PET-OMAD-S (machine-learned potential) predicts that orthorhombic LaSe (Immm, No. 71) has a volume of the unit cell of 109.1 Å³, a number of atoms in the cell of 4 and a volume per atom of 27.27 Å³.
HSE06 hybrid DFT predicts that orthorhombic Ag$_{2}$CdSnSe$_{2}$Te$_{2}$ (Fmm2, No. 42) has a volume of the conventional unit cell (32 atoms) of 995.4 Å³.
PET-MAD-S 1.6+D3(BJ) (machine-learned potential) gives PN2Cl5 (P1) a unit-cell volume (Z = 1) of 210.0 Å³.
PET-OMAD-S (machine-learned potential) predicts that tetragonal CuHg$_{2}$AlS$_{4}$ (I$\bar{4}$2m, No. 121) has a unit cell volume of 342.1 Å³ and a number of formula units Z of 2.
DFT-LDA gives Lu2Zr2Se7 (Fd-3m) a volume of the conventional unit cell of 2215 Å³ and a number of formula units Z of 8.
r2SCAN meta-GGA predicts that cubic ScTa$_{3}$C$_{4}$ (Pm$\bar{3}$m, No. 221) has a unit-cell volume of 90.08 Å³ and a number of atoms in the cell of 8.
RPBE gives CsCl-type IrGa a cell volume of 29.13 Å³ and a number of formula units Z of 1.
DFT (PBEsol) predicts that ZnSiSb2 (Pna21) has a unit cell volume (Z = 4) of 432.4 Å³.
r2SCAN meta-GGA gives orthorhombic La$_{3}$Ni$_{4}$ (Cmcm, No. 63) a cell volume V (28 atoms) of 561.4 Å³.
GFN1-xTB (tight binding) gives trigonal NbMoSSe$_{3}$ (P3m1, No. 156) (remark: doubtful: it relaxed to a cell whose proportions differ from the given one's by over 8%) a unit-cell volume (6 atoms) of 109.4 Å³ and a volume per atom of 18.24 Å³.
DFT (PBEsol) predicts that β-CoAl has a volume of the conventional unit cell of 22.49 Å³ and a number of formula units Z of 1.
HSE06 hybrid DFT gives BaCu2Ni (R3m) a volume of the conventional unit cell (hexagonal axes, Z = 3) of 252.8 Å³.
r2SCAN meta-GGA gives orthorhombic ZrNiCu$_{2}$ (Pmmn, No. 59) a unit-cell volume of 1003 Å³ and a number of atoms in the cell of 72.
DFT (PBEsol) predicts that Cu3Au-type Ni$_{3}$Mn has a cell volume (4 atoms) of 43.05 Å³.
r2SCAN meta-GGA gives columbite CuNb$_{2}$O$_{6}$ a unit cell volume (Z = 4) of 406.8 Å³.
r2SCAN meta-GGA gives monoclinic Hg$_{2}$Tl$_{4}$SeS (P2/m, No. 10) a unit-cell volume (8 atoms) of 256.9 Å³ and a volume per atom of 32.11 Å³.